DFT results

[PBEsol+DMFT] Pd6CoAl2 (Fmmm), +2% biaxial strain in the (001) plane: largest lasting magnetic moment of any d shell in the paramagnetic regime = 1.851 μ_B, largest unscreened (instantaneous) d-shell local moment = 1.959 μ_B
[PBEsol+DMFT] CaVF5 (C2/c): largest lasting magnetic moment of any d shell in the paramagnetic regime = 1.965 μ_B, largest unscreened (instantaneous) d-shell local moment = 2.082 μ_B
[PBEsol+DMFT] SrPdCl6 (R-3m): largest lasting magnetic moment of any d shell in the paramagnetic regime = 0.037 μ_B, largest unscreened (instantaneous) d-shell local moment = 1.062 μ_B
[PBEsol+DMFT] AgNiO2 (C2/c), (001) surface, 9.9 Å film: largest lasting magnetic moment of any d shell in the paramagnetic regime = 1.165 μ_B, largest unscreened (instantaneous) d-shell local moment = 1.541 μ_B
[PBEsol+DMFT] TiAlO3 (R-3), (0001) plane strained biaxially by +1%: largest lasting magnetic moment of any d shell in the paramagnetic regime = 0.658 μ_B, largest unscreened (instantaneous) d-shell local moment = 1.356 μ_B, mass enhancement factor = 2.316
[PBEsol+DMFT] Mn4NiAuN2 (P-6m2), Co substituting for Ni, 1 in 4: largest lasting magnetic moment of any d shell in the paramagnetic regime = 3.401 μ_B, largest unscreened (instantaneous) d-shell local moment = 3.624 μ_B
[PBEsol+DMFT] Ti2Co, film with its surfaces parallel to the (001) planes, ~10 Å slab cut parallel to {100} of the cubic parent structure, with Nb occupying the outermost Ti sites: largest lasting magnetic moment of any d shell in the paramagnetic regime = 0.576 μ_B, largest unscreened (instantaneous) d-shell local moment = 1.830 μ_B, mass enhancement factor = 1.546
[PBEsol+DMFT] TiFe4Zn (F-43m): largest lasting magnetic moment of any d shell in the paramagnetic regime = 1.152 μ_B, largest unscreened (instantaneous) d-shell local moment = 2.075 μ_B